r2SCAN run on NiAs-type SnPt (P63/mmc), +2.25% biaxial strain parallel to (11-20) finished: lattice strain perpendicular to the (11-20) planes = -2.707 %